Calculated properties

crystal; symmetry; case; method; result
thiospinel CuTi2S4; Fd-3m; element: Cu; r2SCAN, harmonic; "upper-to-lower edge frequency ratio of the lowest phonon band gap (r2SCAN, 1 if no gap) 1.22; zero-point vibrational energy (ZPVE) from the r2SCAN meta-GGA 42.0 meV/atom; S_vib(298 K, r2SCAN) 189.0 J/(mol K); mean vibration frequency of copper atoms with the r²SCAN meta-GGA 147 cm⁻¹; mean force constant of Cu (r2SCAN) 97 N/m; 1D u_rms(Cu) at 0 K (r2SCAN) 0.0462 Å"
half-Heusler ZrIrAs; -; -; r2SCAN, harmonic; "upper-to-lower edge frequency ratio of the lowest phonon band gap (r2SCAN, 1 if no gap) 1.09; zero-point vibrational energy (ZPVE) from the r2SCAN meta-GGA 31.3 meV/atom; S_vib(298 K, r2SCAN) 97.8 J/(mol K)"